{"formula": "TiLu4N5", "sg": "I4/m, no. 87", "case": "double counting: following, bands: pbesol, kelvin: 600", "xc": "PBEsol+DMFT at 600 K, paramagnetic", "paramagnetic DMFT band gap [eV]": 0.0, "DMFT mass enhancement": 1.10, "Sommerfeld coefficient γ per formula unit from DMFT [mJ/(mol K²)]": 5.2, "largest long-lived local moment along one axis in paramagnetic DMFT [μB]": 0.13, "highest DMFT-calculated instantaneous local moment along the quantization axis [μB]": 1.35}